DFT results

With DFT (r2SCAN), we obtain for hexagonal MoWCo4 (P-6m2, hexagonal) a cell volume of 140.4 Å³ and a number of formula units Z of 2. Calculations on tetragonal VGeSi (I4mm, tetragonal) with PET-OMAD-S (machine-learned potential) yield a cell volume V (Z = 2) of 80.11 Å³. Calculations on monoclinic cadmium metaphosphate (CdP2O6) (C2/c, monoclinic) with DFT (PBE) yield a volume of the unit cell (Z = 4) of 489.1 Å³ and a volume per atom of 13.59 Å³. With DFT (PBE), we obtain for BaSn4SbSe4 (R-3m) a volume of the unit cell (hexagonal axes) of 900.0 Å³ and a number of formula units Z of 3. Calculations on tetragonal NbNi2Ag (P4/mmm, tetragonal) with r²SCAN+rVV10 yield a unit cell volume of 55.24 Å³ and a number of atoms in the cell of 4. With DFT (r2SCAN), we obtain for rhombohedral KCuF2 (R-3m, rhombohedral) a unit-cell volume (hexagonal axes) of 243.3 Å³, a number of formula units Z of 3 and a volume per atom of 20.28 Å³. With r²SCAN+rVV10, we obtain for monoclinic Ca2BN2(N3) (C2/m, monoclinic) a unit cell volume of 240.5 Å³, a number of atoms in the cell of 16 and a volume per atom of 15.03 Å³. With r²SCAN+rVV10, we obtain for monoclinic Ni4Ge3Si (P21/m, monoclinic) a conventional cell volume of 205.1 Å³ and a number of formula units Z of 2. With PET-OMat-S (machine-learned potential), we obtain for hexagonal H4NF (P63mc, hexagonal) a unit cell volume (Z = 2) of 122.8 Å³. Calculations on hcp scandium (P63/mmc, hexagonal) with AM05 yield a unit cell volume of 47.66 Å³ and a number of atoms in the cell of 2. Calculations on triclinic AgAuIn2Te8 (P-1, triclinic) with HSE12s yield a unit-cell volume of 370.6 Å³ and a number of atoms in the cell of 12. With r²SCAN+rVV10, we obtain for triclinic Cr2I3Cl3 (P1, triclinic) a volume of the conventional unit cell of 231.5 Å³ and a number of formula units Z of 1. With MACE-MPA-0+D3(BJ) (machine-learned potential), we obtain for orthorhombic Ca2Ga2O5 (Ima2, orthorhombic) a conventional cell volume of 442.1 Å³, a number of formula units Z of 4 and a volume per atom of 12.28 Å³. Calculations on LiYbAg2P2 (P-3m1) with DFT (r2SCAN) yield a volume of the unit cell of 104.6 Å³ and a number of formula units Z of 1. With PET-OMAD-S (machine-learned potential), we obtain for trigonal HfMoC (P3m1, trigonal) a cell volume V (Z = 1) of 41.31 Å³. With PBE+D3(BJ), we obtain for trigonal SnPb3I8 (P-3m1, trigonal) a unit cell volume of 497.0 Å³ and a number of atoms in the cell of 12. Calculations on rhombohedral Na2SnMoO6 (R-3, rhombohedral) with DFT (PBEsol) yield a cell volume (hexagonal axes) of 351.4 Å³ and a number of atoms in the cell of 30. With r²SCAN+D3(BJ), we obtain for cubic CABB (Cs2AgBiBr6) (Fm-3m, cubic) a unit cell volume (40 atoms) of 1429 Å³. Calculations on monoclinic antimony tritelluride (Sb2Te3) (C2/m, monoclinic) with rev-vdW-DF2 yield a volume of the unit cell (20 atoms) of 659.8 Å³. Calculations on monoclinic lithium metatitanate (Li2TiO3) (C2/m, monoclinic) with DFT (r2SCAN) yield a volume of the conventional unit cell (Z = 4) of 211.0 Å³. With r²SCAN+rVV10, we obtain for orthorhombic BiAlO3 (Pcca, orthorhombic) a unit cell volume (Z = 4) of 263.6 Å³. Calculations on tetragonal TlCu2SiSe4 (I-42m, tetragonal) with r²SCAN+rVV10 yield a unit-cell volume (Z = 2) of 364.6 Å³. With DFT (r2SCAN), we obtain for monoclinic sodium indium double tungstate (NaInW2O8) (P2/c, monoclinic) a unit cell volume of 296.2 Å³ and a number of atoms in the cell of 24. With hybrid DFT (HSE06), we obtain for tetragonal Rb2OsO4 (I-42m, tetragonal) a cell volume of 362.4 Å³, a number of atoms in the cell of 14 and a volume per atom of 25.89 Å³.